Q: What does r2SCAN+U give for ZnNi₃B₄O₁₀ (space group P1, #1)?
A: The magnetic moment per formula unit is 0.00 μB.

Q: What does WC give for MnCo₃ (space group Pm3̄m, #221)?
A: The total spin moment is 6.51 μB/formula unit.